Within r2SCAN+rVV10, Li(NH3)I in #36 is found to have an elastic constant (C11) of 22.8 GPa, an elastic constant (C12) of 9.3 GPa, an elastic constant (C13) of 11.6 GPa, an elastic constant (C22) of 26.0 GPa, an elastic constant (C23) of 8.8 GPa and an elastic constant (C33) of 17.6 GPa.

U4Tc7Ge6 in Im-3m was studied in r2SCAN meta-GGA, where its formation energy equals -0.48 eV per atom.

Within rSCAN, CsHgN3O6 in R3 (remark: doubtful) is found to have a hole mass (harmonic mean over directions) of 1.327 m_e.

Within r2SCAN meta-GGA, BaCu9Si4 in I4/mcm is found to have a plasma frequency of 3.16 eV, a rms Fermi velocity of 5.95 ×10⁵ m/s, a resistivity times mean free path of 30.1 ×10⁻¹⁶ Ω m², a lowest plasma frequency of 2.32 eV, a highest plasma frequency of 3.51 eV and a resistivity times mean free path along best axis of 24.4 ×10⁻¹⁶ Ω m².